Within r²SCAN, hexagonal UCo₄B [P6/mmm] is found to have an interband imaginary permittivity ε″ at 3 eV of 19 and an interband imaginary permittivity ε″ at 5 eV of 8.3. cubic YRhPdIn [F4̄3m] was studied in BEEF-vdW, where its min. optical phonon freq. at Γ (imag. as negative) equals 95.65 cm⁻¹. Within HSE, CaZr2TeO8 [Cmmm] (-3% biaxial strain in the (001) plane) is found to have a min. optical phonon freq. at Γ (imag. as negative) of 53.76 cm⁻¹. tetragonal AgMn₂GaTe₄ [I4̄2m] was studied in MACE-MPA-0 (machine-learned potential) (remark: not the ground state; without LO-TO splitting), where its highest Γ-point phonon frequency equals 179 cm⁻¹.